Simulation summary

r2SCAN with spin–orbit coupling predicts that V4CrCuO12 in C2 has a spin part of the magnetisation of 0.15 T.